Calculated properties

r2SCAN gives HfRhZnAl [F-43m, cubic] a L* value of 71, a colour parameter a* of 6, a CIELAB b* of -3 and a chroma C* of 7. r2SCAN gives NaSnH [Ama2, orthorhombic] a G_H of 9.34 GPa, a Young's modulus (Voigt–Reuss–Hill average) of 24.33 GPa, a Poisson's ratio from the Hill-averaged bulk and shear moduli of 0.302, a polycrystalline longitudinal sound velocity of 3.009 km/s, a transverse wave speed c_T in a polycrystalline solid of 1.604 km/s and a θ_D from the mean sound velocity of 191.1 K. r2SCAN+rVV10 with HSE06 band edges gives the SiB3(010) [Imma]/Ge(100) [Fd-3m] interface, coincidence cell 2 a valence band offset of SiB3 with respect to Ge of -0.731 eV and a conduction band offset of SiB3 with respect to Ge of 0.788 eV. r2SCAN+rVV10 with HSE06 band edges gives the V2O5(001) [P2_1/m]/MoS2(0001) [P6_3/mmc] interface a valence band offset of V2O5 with respect to MoS2 of -2.29 eV and a conduction band offset of V2O5 with respect to MoS2 of -0.904 eV. r2SCAN predicts that ScNi4Pd [F-43m, cubic] has a μ_0M of 0.28 T and an electron spin polarisation at ε_F of -53 %. r2SCAN predicts that monoclinic CuF2 (11-1) [P2_1/c, monoclinic] (F termination above F and 2 Cu) has an empty surface state depth below E_C of 0.37 eV and a direction-averaged surface stress (tensile positive) of 1.3 N/m. r2SCAN+U predicts that CrMoO4F (101) [P4/nmm, tetragonal] (a half layer of Cr2O4 termination above Mo) has an out-of-plane displacement of outer oxygen atoms (positive away from the slab centre) of 0.20 Å and an out-of-plane displacement of outer chromium atoms (positive away from the slab centre) of -0.22 Å. rev-vdW-DF2 gives K3Cr2P3S12 [P2_1/c, monoclinic] (remark: it relaxed far from the starting structure) a unit-cell parameter a of 9.692 Å, a b of 11.951 Å, a lattice constant c of 19.348 Å and a unit cell parameter beta of 113.66 degrees. r2SCAN gives Li6TcO6 [P-1] a formation energy from the elements of -1.94 eV atom⁻¹. PBEsol gives La8MgGa7O24 [P-1, triclinic] a volumetric mass density of 7.06 g/cm^3 and a density of states at the Fermi energy of 0.43 per eV per atom. r2SCAN + SOC gives NiIr6Ga5 [Immm, orthorhombic] a magneto-crystalline anisotropy energy density K_MCA of 0.70 MJ/m³ and a μ₀M_spin of 0.11 T. r2SCAN predicts that CaMnCuC [P4/nmm] has a Mn 3d PDOS per atom integrated over occupied states of 5.8, a mean energy of the filled manganese 3d states measured from the Fermi level of -2.95 eV, a Cu 3d PDOS per atom integrated over occupied states of 9.8, a mean energy of the filled copper 3d states measured from the Fermi level of -2.98 eV, a C 2p PDOS per atom integrated over occupied states of 3.6 and a mean energy of the filled carbon 2p states measured from the Fermi level of -4.08 eV. r2SCAN predicts that Cs4PtO4 [I4/m, tetragonal] has a unit-cell parameter a of 8.580 Å, a lattice constant c of 5.978 Å, a volumetric mass density of 5.968 g/cm^3, an average nearest-neighbor distance ⟨d_NN⟩ of 2.310 Å and a shortest nearest-neighbor distance of 1.945 Å. r2SCAN gives Ba8Ta7O24 [P3m1] a N_5d(E_F) of Ba in states/(eV·Ba atom) of 0.029, a N_5d(E_F) of Ta in states/(eV·Ta atom) of 0.51 and a N_2p(E_F) of O in states/(eV·O atom) of 0.024. r2SCAN+rVV10 gives C4H6CaN6O8P2 [P2_1/c, monoclinic] an intralayer electron effective mass of 9.4 m₀, an electron DOS mass m_de of 9.3 m₀, a N_C (300 K) of 7.2e+20 cm⁻³, a splitting between the lowest and second-lowest conduction bands of 0.00 eV, an effective mass of holes of 24 m₀ and an in-plane hole mass of 22 m₀. r2SCAN predicts that a neutral arsenic vacancy (V(As)) in YAsS [Pnma, orthorhombic] (arsenic chemical potential at its upper limit) has an E_f (unrelaxed) of 1.40 eV and a change in net magnetic moment of 0.0 μB. r2SCAN+U predicts that Ca2Cr2O7 [P-1, triclinic] has a m_e* of 6.80 m₀. r2SCAN + SOC gives LiAcUO5 [C2/c] a spin splitting ΔE_VB of 0.00 meV, a spin-splitting parameter α of the valence band of 0.00 eV Å, a spin splitting of the conduction band of 0.00 meV and a conduction-band spin-splitting coefficient α of 0.00 eV Å. HSE12 gives Zr3GeO8 [I-42m] (at 3 GPa) a calculated minimum direct band gap of 6.545 eV. r2SCAN gives Sc5Ga2Ge2 [Cmce, orthorhombic] a formation energy from the elements of -0.78 eV atom⁻¹. PBEsol predicts that CsCl-type CoGa (+3% (111) biaxial strain) has a lowest zone-centre optic mode frequency (negative when imaginary) of 200.3 cm^-1. r2SCAN + SOC gives valence-band holes in ZnPt3O6 [Cmmm, orthorhombic] (remark: The undoped crystal's own electrons and holes change the coefficient by 10 μV/K or more up to 10¹⁹ per cm³ at 600 K and up to 10²⁰ at 900 K, and the second set's often at heavier doping and lower temperature too. Those values hang on the gap, and on giving electrons and holes the same relaxation time. r2SCAN usually makes a gap too narrow. HSE06 gives these bands a gap of 1.12 eV) a Seebeck coefficient at 900 K and a carrier concentration of 1e+18 cm⁻³ of 225 uV/K, a Seebeck coefficient at 900 K and a carrier concentration of 1e+19 cm⁻³ of 241 uV/K, a Seebeck coefficient at 900 K and a carrier concentration of 1e+20 cm⁻³ of 285 uV/K and a Seebeck coefficient at 900 K and a carrier concentration of 1e+21 cm⁻³ of 123 uV/K. r2SCAN with HSE06 band edges predicts that the hydrogen interstitial (H(i)) in NaS2 [I-42d, tetragonal] has a 0–0 transition energy for electron capture starting from charge state 0 of 1.75 eV, an E_rel (e⁻ capture at q = 0) of 0.44 eV, an average phonon energy for electron capture in charge state 0 of 41 meV, a Huang–Rhys factor S (lower bound, electron capture, q = 0) of 10.7, a classical barrier for nonradiative electron capture in the 0 charge state of 0.99 eV and a PL peak position for radiative electron capture by the 0 charge state of 1.31 eV. r2SCAN+U predicts that Cu4FeTiO6 [C2/m, monoclinic] has a volumetric mass density of 5.37 g/cm^3 and an E_compound − E_competing phases of 24 meV/atom. r2SCAN predicts that K2Zn5As4 [Cmcm, orthorhombic] has a minimum Zn–As interatomic distance of 2.45 Å and a minimum K–As interatomic distance of 3.36 Å. r2SCAN+U shifted to the HSE06 gap predicts that CoTaWO6 [P42nm] has a n_∞ of 2.41, an ε_∞ of 5.82, an index of refraction at 589 nm of 2.61, a birefringence Δn at long wavelengths of 0.033, a Δn at 589 nm of 0.120 and a direct optical absorption onset E_onset at 1 μm⁻¹ of 2.14 eV. HLE16 predicts that ordered Sn1.5Si1.5N4 [Imm2, orthorhombic] has a reciprocal of the direction-averaged inverse hole effective mass of 0.849 m₀. r2SCAN+rVV10 predicts that KLiTlI3 [P21/m] has an energy above the hull (EAH) of 40 meV/atom, a cohesive energy per atom of 2.76 eV atom⁻¹, a volumetric mass density of 4.26 g/cm^3 and a SOC-corrected formation energy of -1.184 eV atom⁻¹. r2SCAN+U gives hexagonal CoO an abs(C_Q) for O of 0.099 MHz and a max. NQR freq. (O) of 0.026 MHz. SevenNet-0+D3(BJ) (machine-learned potential) predicts that gamma-Mg2GeO4 has a formation energy from the elements of -2.47 eV atom⁻¹. r2SCAN+rVV10 predicts that a Zr3Te(100) [I-4]/TlInSe2(211) [I4/mcm] junction has a minimum atom–atom distance between film and substrate of 2.51 Å and an interfacial dipole of -1.16 eV. r2SCAN predicts that CaLa2Ru [C2/m, monoclinic] has an imaginary part of the interband dielectric function at 0.5 eV of 67, an imaginary part of the interband dielectric function at 0.75 eV of 48, an imaginary part of the interband dielectric function at 1 eV of 34, an imaginary part of the interband dielectric function at 1.25 eV of 26, an imaginary part of the interband dielectric function at 1.5 eV of 21 and an imaginary part of the interband dielectric function at 2 eV of 19.